| Crystal | Symmetry | Functional | Result |
|---|---|---|---|
| PtTiSe4 | #10 | PBE+D3(BJ) | unit cell volume 124.3 Å³; number of atoms in the cell 6; volume per atom 20.72 Å³ |
| RhSmGe3 | #107 | r2SCAN meta-GGA | unit cell volume (Z = 2) 191.7 Å³; volume per atom 19.17 Å³ |
| CdCu2SiS2Te2 | #5 | GGA-PBEsol | unit cell volume (16 atoms) 361.6 Å³ |
| PbLa3BiO4(SO4)S2 | Cc | r2SCAN meta-GGA | unit cell volume (64 atoms) 1171 Å³; volume per atom 18.30 Å³ |
| MgCdZn2O4 | P4/mmm | DFT-LDA | unit cell volume 82.33 Å³; number of formula units Z 1 |
| RuAl2 | Fddd | GGA-PBEsol | unit cell volume (24 atoms) 328.9 Å³ |
| Sn2SSe | #31 | DFT-LDA | unit cell volume 194.5 Å³; number of atoms in the cell 8 |
| Mo3Ti5C2N2 | #5 | r2SCAN meta-GGA | unit cell volume (Z = 2) 304.7 Å³ |
| MgSc4Ge4 | #62 | r2SCAN meta-GGA | unit cell volume 692.3 Å³; number of atoms in the cell 36; volume per atom 19.23 Å³ |
| PrCeN2 | #166 | r2SCAN meta-GGA | unit cell volume (hexagonal axes) 202.8 Å³; number of formula units Z 3 |
| Zn2Ru4HfGe | #123 | vdW-DF2 | unit cell volume 126.1 Å³; number of atoms in the cell 8 |
| VCrCoO7 | #2 | r2SCAN+U | unit cell volume 250.6 Å³; number of formula units Z 2 |
| Fe4Sb2O5C2F20 | #1 | r2SCAN+U+rVV10 | unit cell volume (33 atoms) 449.5 Å³ |
| LaLuCu2O2Se2 | P4mm | MACE-MPA-0+D3(BJ) (machine-learned potential) | unit cell volume (Z = 1) 131.2 Å³ |
| In2Sr4N | #65 | r2SCAN meta-GGA | unit cell volume (14 atoms) 420.8 Å³ |
| PdPt5 | #10 | OFR2 | unit cell volume (Z = 1) 90.08 Å³ |
| RhPtNi2O8 | #10 | r2SCAN meta-GGA | unit cell volume (12 atoms) 115.0 Å³ |
| MnBiF8 | #12 | r2SCAN+U | unit cell volume (20 atoms) 279.2 Å³ |
| PtSrGe3 | #107 | GGA-PBE | unit cell volume 211.7 Å³; number of formula units Z 2 |
| NiIr | #141 | r2SCAN meta-GGA | unit cell volume (Z = 4) 98.95 Å³ |
| AlYO3 | #167 | SevenNet-l3i5 (machine-learned potential) | unit cell volume (hexagonal axes) 312.4 Å³; number of formula units Z 6 |
| PtSe2 | #205 | r2SCAN meta-GGA | unit cell volume (Z = 4) 236.9 Å³; volume per atom 19.74 Å³ |
| LiTiO2 | R-3m | DFT-LDA | unit cell volume (hexagonal axes, Z = 3) 127.0 Å³ |
| CsRbK2CdAs2 | R3m | MACE-MPA-0 (machine-learned potential) | unit cell volume (hexagonal axes, 21 atoms) 916.1 Å³; volume per atom 43.62 Å³ |